Computed values

compound	symmetry	method	theoretical electronic band gap [eV]
KInThBr6	P-31c	r²SCAN+rVV10	3.38